Calculated properties

MgTi2N3 (space group Immm); r²SCAN; resistivity at 300 K of a square wire 8 nm wide in r2SCAN 33.3 μΩ cm
orthorhombic LiMg4Au5Ge5 (space group Imm2, no. 44); r²SCAN; net magnetic moment 0.00 μB per atom
MoS2, sheet, two layers, parallel, S over a hollow; PET-OMat-S+D3(BJ) (machine-learned potential); binding energy of the two layers 0.468 J/m²
orthorhombic ScIrSi2 (space group Pnma, no. 62); r²SCAN; density 8.00 g/cm³; energy above competing phases 6 meV/atom; cohesive energy 6.06 eV/atom; states at Fermi level 0.15 per eV per atom